Calculations on a sheet of Zn2PBr (space group R3m) (1L) with PBE+D3(BJ) yield a cleaving energy of 0.3 J/m^2.

With PBE+D3(BJ), we obtain for a sheet of Hg2SiO4 (space group Fddd) (2 ML) (remark: doubtful) a cleaving energy of 0.7 J/m^2.

With r2SCAN+D3(BJ), we obtain for a sheet of ordered W0.5Mo0.5S2 (space group Pmmn) (2 ML) a cleaving energy of 0.5 J/m^2.

Calculations on a sheet of WMoS2Se2 (space group Cm) (1 layer) with PET-OMAD-S+D3(BJ) (machine-learned potential) yield a cleaving energy of 0.9 J/m^2.

Calculations on a sheet of ZnI2O6 (space group P3) (2 ML) with SevenNet-l3i5+D3(BJ) (machine-learned potential) yield a cleaving energy of 0.9 J/m^2.

With DFT (LDA), we obtain for a sheet of ordered Sn0.5Ge0.5SSe (space group Pm) (1L) a cleaving energy of 0.3 J/m^2.

With PBE+D3(BJ), we obtain for a sheet of Janus PtSSe (space group P3m1) (3 layers) a cleaving energy of 0.7 J/m^2.

With PBE+D3(BJ), we obtain for a sheet of Zr2HfSnTe8 (space group P2/m) (1L) a cleaving energy of 0.5 J/m^2.

With rev-vdW-DF2, we obtain for a sheet of SnPtS2Se2 (space group P2/m) (3 layers) a cleaving energy of 0.3 J/m^2.

With PBE+D3(BJ), we obtain for a sheet of HfZrSe2Te2 (space group Pm) (2 layers) a cleaving energy of 0.5 J/m^2.

Calculations on a sheet of InSbSe3 (space group C2/m) (1L) with r2SCAN+D3(BJ) yield a cleaving energy of 0.3 J/m^2.

With PBE+D3(BJ), we obtain for a sheet of NbWSe4 (space group Cm) (2 ML) a cleaving energy of 0.7 J/m^2.